| Crystal | Symmetry | Functional | Remark | Result |
|---|---|---|---|---|
| Ti2NbMoN2 | P4mm | PBEsol | - | unit cell volume 72.37 Å³; number of atoms in the cell 6 |
| FeMnNiPt | Pmmm | PBE | - | unit cell volume (4 atoms) 52.54 Å³ |
| Mn3Pt | Pm-3m | rMS-RPBEl | doubtful | unit cell volume 47.80 Å³; number of formula units Z 1 |
| LiTe2Ti | P-3m1 | MACE-MPA-0 (machine-learned potential) | - | unit cell volume 94.57 Å³; number of formula units Z 1; volume per atom 23.64 Å³ |
| As4Cu2Ge3 | I-4m2 | r2SCAN | - | unit cell volume 770.8 Å³; number of formula units Z 4 |
| AgIn6Ni2Pd | Pm | r2SCAN | - | unit cell volume 193.9 Å³; number of formula units Z 1; volume per atom 19.39 Å³ |
| Hg4SSeTe2 | Aem2 | PBEsol | - | unit cell volume 983.2 Å³; number of formula units Z 4; volume per atom 30.72 Å³ |
| chalcopyrite As2GeZn | - | HSEsol | - | unit cell volume 353.1 Å³; number of atoms in the cell 16 |
| Co2Pd3Zn4 | I4/mmm | r2SCAN | - | unit cell volume 238.0 Å³; number of atoms in the cell 18 |
| Cs2TaNbO6 | Amm2 | MACE-MPA-0+D3(BJ) (machine-learned potential) | - | unit cell volume 319.2 Å³; number of formula units Z 2 |
| NbTe4 | P4/ncc | r2SCAN+rVV10 | - | unit cell volume (60 atoms) 1780 Å³; volume per atom 29.67 Å³ |
| Hf2S4Se6Sn3 | P3m1 | PET-OMat-S+D3(BJ) (machine-learned potential) | - | unit cell volume (15 atoms) 360.4 Å³ |